Computed values

vdW-DF-cx gives Co3In2 (space group P-3m1) (remark: not the ground state) a total magnetic moment of 3.44 μB per formula unit.

HSE06 predicts that KAg (space group Fm-3m) has a total magnetic moment per formula unit of 0.00 μB.

r²SCAN gives Ti5Si4 (space group Pnma) a net moment per formula unit of 0.00 μB.

PBE predicts that FeCo2Si (space group Fm-3m) has a magnetic moment of 5.42 μB per formula unit.

HSE06 gives Hf3Co3Ni3In2Ga (space group Imm2) (remark: another spin order may be lower) a net magnetic moment of 6.0 μB per formula unit.

revPBE gives Sr2TiRuO6 (space group P4/mmm) (remark: doubtful; other calculations of this phase find no net moment) a magnetic moment of 0.64 μB per formula unit.

r²SCAN predicts that Cr4AsP3 (space group Pmm2) has a magnetic moment of 0.00 μB per formula unit.

r²SCAN gives Ag16Hg7RhGe8S32 (space group P1) a total magnetic moment of 0.00 μB per formula unit.

PBEsol predicts that BaZr6C3O6 (space group P-31m) has a total spin moment per formula unit of 0.00 μB.

r2SCAN+rVV10 predicts that Cs2PtTe2S (space group P21/m) has a total magnetic moment of 0.00 μB/formula unit.

PBEsol predicts that B2 ErZn (space group Pm-3m) (remark: another spin order may be lower) has a net moment of 2.38 μB/formula unit.

PBE+U predicts that Ba4EuHf4S13 (space group I4/mmm) (remark: another spin order may be lower) has a magnetic moment of 7.00 μB/formula unit.

r²SCAN predicts that Cu3MgScS4 (space group P-43m) has a net moment of 0.00 μB/formula unit.

r²SCAN gives LaTa2Ru3 (space group P4/mmm) a total spin moment per formula unit of 0.00 μB.

PBEsol predicts that CoPd2Cu4 (space group R3m) (remark: another spin order may be lower) has a magnetic moment per formula unit of 1.83 μB.

HSEsol gives KAgTa2Si4O14 (space group Pc) a magnetic moment of 0.00 μB per formula unit.